We ran GGA-PBEsol on CuSScSe (P3m1) and found that its calculated direct band gap is 1.197 eV.
When Np₂PaS₆Tl₃ (C2/m) is calculated with r2SCAN+rVV10, the unsigned on-site spin magnetic moment (Pa, w/ SOC) is 0.98 μ_B, the unsigned on-site spin magnetic moment (Np, w/ SOC) is 3.53 μ_B and the net spin moment with SOC is 9.59 μB per formula unit.
We ran GGA-PBEsol on SiGe (P3m1) and found that its atomic volume is 21 A^3/atom.
We ran r²SCAN on La₃N₃Ni₂P₂(101) (I4/mmm) (terminated by half a plane of La, with N and La beneath and, on the other side, terminated by half a plane of La, with Ni beneath) and found that its mean surface energy γ is 1.54 J/m² and its tensile surface stress averaged over both faces and all in-plane directions is 0.4 N/m.
We ran HSE on KSbF6 (Ia-3) and found that its calculated smallest direct gap is 7.86 eV, its calculated band gap including spin-orbit coupling is 7.79 eV and its calculated direct gap E_g,dir with spin-orbit coupling included is 7.85 eV.
We ran HSE on ClH₅K₆ (C2/m) and found that its calculated smallest direct gap is 4.93 eV and its calculated band gap including spin-orbit coupling is 4.92 eV.
When Al_Ge in AgCuGeHgS₄ (I4̄) is calculated with r2SCAN with HSE06 band edges, the (0/-1) acceptor level above the valence band is 0.04 eV and the (0/-1) acceptor level below the conduction band is 0.99 eV.
We ran r²SCAN on a Li_Ga-Li_Ga pair in β-Ga₂O₃ (remark: the host may rearrange around Li_Ga–Li_Ga(+1)) and found that its association energy (positive = bound) for (Li_Ga-Li_Ga)• from Li_Ga× + Li_Ga• is 1.22 eV.
We ran PET-OMat-S (machine-learned potential) on AgMoNiRh (P4mm) (remark: without LO-TO splitting) and found that its highest phonon wavenumber at q = 0 (without LO–TO splitting) is 226 1/cm.
When Ca5Bi (Cmmm) is calculated with r²SCAN, the atomic volume is 36 A^3/atom.
When AgAsNi₂O₆ (R3) is calculated with r2SCAN+U shifted to the HSE06 gap, the long-wavelength refractive index is 3.45, the ε_∞ is 11.9, the RI at 589 nm is 2.40, the long-wavelength Δn is 0.322, the birefringence Δn at 589 nm is 0.454 and the threshold energy for direct absorption of 1 per micrometer is 1.23 eV.
When InN₄Ta₃ (Pm3̄m) is calculated with r²SCAN, the calculated density is 13.23 g/cc, the formation energy with respect to competing phases is 690 meV atom⁻¹, the cohesive energy (E_coh) is 6.13 eV atom⁻¹ and the electronic density of states at the Fermi level N(E_F) is 0.52 per eV per atom.
When B₂O₁₀Pb₄S (P2₁/c) (with r2SCAN cell and atomic positions) is calculated with r2SCAN with independent particles and HSE06's gap, where absorption reaches 1 per μm (remark: by direct transitions alone, 0.30 eV above the indirect gap), the calculated optical band gap is 4.51 eV. When it is measured, the band gap is 4.03 eV (monoclinic).
We ran r2SCAN+rVV10 with HSE06 band edges on a film of Cs₂P₃(100) on cubic GeTe(110) and found that its band offset VBM(film) − VBM(substrate) is -0.18 eV and its band offset CBM(film) − CBM(substrate) is 0.93 eV.
When Al₂GaInO₆ (C2/c) is calculated with r²SCAN, the formation energy from the elements is -2.5 eV atom⁻¹.
We ran HSE on interstitial Mo in ZrO2 (P42/nmc) and found that its photoluminescence linewidth at 300 K for recombination of a conduction-band electron with the defect in charge state +3 is 0.61 eV.
We ran r²SCAN on Rb2Ca(CO3)2 (R-3m) and found that its average Bader volume of Rb is 23.6 Å³, its average Bader volume of Ca is 11.9 Å³, its average Bader volume of C is 3.4 Å³ and its average Bader volume of O is 15.9 Å³.
We ran GGA-PBEsol on In₂O₃(001) (C2/m) (slab thickness = 19.8 Å) and found that its surface energy is 0.9 J/m².
When As₂Ni (C2/c) is calculated with GGA-PBEsol, the θ_D from the mean sound velocity is 350.7 K.
We ran r²SCAN on As₃GeSc₈Se₄ (R3̄m) and found that its average Sc Bader charge is 1.64 e, its average Ge Bader charge is -1.93 e, its average As Bader charge is -1.81 e and its average Se Bader charge is -1.45 e.
When p-type transport in B₄ReTh (Cmmm) is calculated with HSE06 + spin-orbit coupling, the S (900 K, doping 1e+18 cm⁻³) is -11 μV K⁻¹, the S (900 K, doping 1e+19 cm⁻³) is -11 μV K⁻¹, the S (900 K, doping 1e+20 cm⁻³) is -11 μV K⁻¹ and the S (900 K, doping 1e+21 cm⁻³) is -11 μV K⁻¹.
We ran HSE06 with spin-orbit coupling where it matters, over all directions on O₇SbY₃ (Cmcm) and found that its average electron effective mass is 0.57 mₑ.
We ran r2SCAN with HSE06 band edges on Sn_Ga in Ga₃O₁₄SbSi₂Sr₃ (P321) and found that its number of singly occupied orbitals in the +1 charge state is 0.00, its number of singly occupied orbitals in the 0 charge state is 1 and its number of singly occupied orbitals in the -1 charge state is 0.00.
We ran r2SCAN+rVV10 on I-42d CuAlS2(110) on Pnma GeSe(001) and found that its work of separation per unit area is 0.43 J/m², its shortest film–substrate distance is 2.42 Å and its dipole-induced potential shift at the interface is 0.91 eV.
We ran r²SCAN on Sc5HfAg4 (P4/mmm) and found that its shortest Sc–Ag bond length is 2.94 Å and its shortest Sc–Hf bond length is 3.18 Å.
We ran r2SCAN+rVV10 with HSE06 band edges on the Au(111)/Si₂CN₄(100) interface (remark: this method failed a lab check: a barrier's change between two metals on one substrate) and found that its n-type Schottky barrier height is 3.91 eV and its p-type Schottky barrier height is 1.86 eV.
When F₆LaMn (P2₁/m) is calculated with r2SCAN+U, the atomic volume is 14 A^3/atom.
When HfN₃Ti₂(100) (Cmcm) is calculated with r²SCAN, the work function is 2.5 eV.
We ran r2SCAN+rVV10 on LaB₆(111) on Ca₃VN₃(010) (remark: this method failed a lab check: work of separation) and found that its work of separation per unit area is 0.97 J/m².
When Au₂Pd(112̄0) (R3̄m) (slab thickness = 4.3 Å) is calculated with r²SCAN, the work function is 5.2 eV.
We ran GGA-PBEsol on BiO₃Sc (Cc) (+1.5% [001] uniaxial strain) (remark: doubtful) and found that its harmonic mean of the directional hole effective masses is 1.905 mₑ.
When AuIn₂Ni₂Pd (Cmmm) is calculated with PET-OMat-S (machine-learned potential), the K_0 is 105 GPa.